{"compound": "HfPd5As", "space_group": "P4/mmm", "method": "r²SCAN", "interband contribution to ε_2 at 0.5 eV": 25, "interband contribution to ε_2 at 0.75 eV": 29, "interband contribution to ε_2 at 1 eV": 19, "interband contribution to ε_2 at 1.25 eV": 23, "interband contribution to ε_2 at 1.5 eV": 29, "interband contribution to ε_2 at 2 eV": 27}
{"compound": "La4Cu5Sb8", "space_group": "P4mm", "method": "r2SCAN+rVV10", "first-stage gravimetric Mg uptake capacity [%]": 1.3}
{"compound": "Lu3ScO6", "space_group": "R-3", "system": "Zr_Lu center", "method": "r2SCAN with HSE06 band edges", "ZPL position for hole capture by a center of charge 0 [eV]": 5.02, "reorganization energy for hole capture by the q = 0 defect [eV]": 0.95, "⟨ħω⟩ (h⁺ capture, initial q = 0) [meV]": 68, "HR factor S, lower limit (h⁺ capture, charge state 0)": 14.0, "classical barrier ΔE_b for non-radiative hole capture in the 0 charge state [eV]": 4.38, "emission peak energy for radiative hole capture in charge state 0 [eV]": 4.07}
{"compound": "Pt3Zn10", "space_group": "Cm", "method": "r²SCAN", "average partial charge on platinum by Bader partitioning [e]": -1.09, "average partial charge on zinc by Bader partitioning [e]": 0.33}
{"compound": "NiTaO4", "space_group": "P2/c", "system": "at 600 K", "method": "r2SCAN+U", "phonon frequency below which 50% of the heat is carried [cm⁻¹]": 69, "phonon frequency below which 90% of the heat is carried [cm⁻¹]": 291}
{"compound": "Rb5AuO2Se", "space_group": "P4/mmm", "method": "r2SCAN+rVV10", "shortest Au–O bond length [angstrom]": 2.00, "shortest Rb–O bond length [angstrom]": 2.68, "shortest Rb–Se bond length [angstrom]": 3.64}
{"compound": "Hf6C3ON2", "space_group": "C2/m", "method": "r²SCAN", "principal EFG component V_zz at the O site [×10²¹ V/m²]": -0.69, "oxygen electric field gradient (EFG) asymmetry parameter": 0.30, "size of the O NMR quadrupolar coupling C_Q [MHz]": 0.429, "highest O NQR frequency [MHz]": 0.127, "principal EFG component V_zz at the N site [×10²¹ V/m²]": -0.61, "nitrogen electric field gradient (EFG) asymmetry parameter": 0.44}
{"compound": "RhIrB", "space_group": "Fdd2", "method": "r²SCAN", "rhodium 4d density of states at the Fermi energy per eV per rhodium atom": 1.59, "iridium 5d density of states at the Fermi energy per eV per iridium atom": 0.83, "boron 2p density of states at the Fermi energy per eV per boron atom": 0.11}
{"compound": "Ba3InRhO6", "space_group": "R-3c", "system": "conduction electrons", "method": "HSE06 + spin-orbit coupling", "maximum power factor per unit relaxation time (PF/τ) at 300 K [×10¹⁰ W/(m K² s)]": 2.8, "maximum power factor per unit relaxation time (PF/τ) at 600 K [×10¹⁰ W/(m K² s)]": 8.3, "maximum power factor per unit relaxation time (PF/τ) at 900 K [×10¹⁰ W/(m K² s)]": 14}
{"compound": "Sc2O", "space_group": "I4_1/amd", "method": "PBEsol", "compression modulus [GPa]": 120}
{"compound": "KSrAs", "space_group": "P4/nmm", "method": "PBEsol", "remark": "doubtful", "average high-frequency dielectric constant": 6.162, "static refractive index n(0) averaged over directions": 2.482}
{"compound": "MnPtAl", "space_group": "P6_3/mmc", "method": "r²SCAN", "interband contribution to ε_2 at 0.5 eV": 44, "interband contribution to ε_2 at 0.75 eV": 28, "interband contribution to ε_2 at 1 eV": 15, "interband contribution to ε_2 at 1.25 eV": 15, "interband contribution to ε_2 at 1.5 eV": 13, "interband contribution to ε_2 at 2 eV": 17}
{"compound": "bismuthinite (Bi2S3)", "space_group": "Pnma", "method": "B3LYP", "highest Γ phonon frequency (with NAC) [cm⁻¹]": 309}
{"compound": "Ca2MnAs2", "space_group": "Cmc21", "method": "r2SCAN and PBEsol+U", "remark": "signs depend on the cell's orientation", "piezo constant e15 [C m⁻²]": -0.05, "piezo constant e24 [C m⁻²]": -0.28, "piezo constant e31 [C m⁻²]": 0.08, "piezo constant e32 [C m⁻²]": -0.37, "piezo constant e33 [C m⁻²]": 0.51}
{"compound": "HfTiCo2Ir2Zn2", "space_group": "P-4m2", "method": "r²SCAN", "highest spin moment in any atom-centred sphere [Bohr magnetons]": 1.19, "energy difference E_non-AM − E_AM between the most stable non-altermagnetic and altermagnetic orders [meV per magnetic atom]": -6.9}
{"compound": "monolayer α-In2Se3 (octahedral In down) on 1T-TaSe2", "method": "r2SCAN+rVV10", "energy per unit area to separate the interface into unrelaxed slabs [J/m²]": 0.276, "vertical distance between the monolayer and the surface [angstrom]": 3.367, "WF of the contact [eV]": 4.833, "change in E_vac after adding the 2D layer [eV]": -0.856}
{"compound": "Ti2NbC2N", "space_group": "I4mm", "system": "neutral C interstitial, 30-atom cell, from the pure elements", "method": "HSE06", "remark": "doubtful: it includes the strain energy of another functional's geometry", "defect formation energy [eV]": 4.93}
{"compound": "Cr2Mn2Al", "space_group": "R-3m", "method": "r²SCAN", "shear modulus G [GPa]": 74, "elastic modulus [GPa]": 177}
{"compound": "YPd5As", "space_group": "P4/mmm", "method": "r²SCAN", "Bader volume averaged over Y sites [Å^3]": 13.1, "Bader volume averaged over Pd sites [Å^3]": 18.1, "Bader volume averaged over As sites [Å^3]": 14.7}
{"compound": "LiNbO3-type MgTiO3", "system": "+2.25% uniaxial strain along [1-100], other dimensions held", "method": "HSE06", "calculated E_g [eV]": 5.13, "measured": "unstrained MgTiO3 (R-3): band gap 3.7 eV (298 K)"}
{"compound": "Fm-3m LaS(100) on I41md NbP(001)", "method": "r2SCAN+rVV10", "shortest film–substrate distance [angstrom]": 2.49}
{"compound": "RhO2", "space_group": "P42/mnm", "system": "(110) surface, ending in O over Rh2O2", "method": "r²SCAN", "sphere-integrated magnetic moment of the topmost rhodium atoms [Bohr magnetons]": 0.20}
{"compound": "ZrNb3Zn8", "space_group": "P3m1", "method": "r²SCAN", "remark": "metallic, and in good metals electrons carry most of the heat", "K/μ": 1.72, "longitudinal speed of sound [km/s]": 5.54, "transverse wave speed c_T [km/s]": 3.17, "average speed of sound [km/s]": 3.52, "Debye temperature [K]": 423, "amorphous limit of the lattice thermal conductivity [W/(m·K)]": 1.1}
{"compound": "CdSnGeAsP", "space_group": "P1", "system": "(110) surface", "method": "r²SCAN", "surface energy per unit area [J/m²]": 0.74}